LiLaSn (space group F-43m) by DFT-r2SCAN -> energy of formation -0.60 eV/atom
SnSiO4 (space group P2/c) by DFT-r2SCAN -> energy of formation -2.30 eV/atom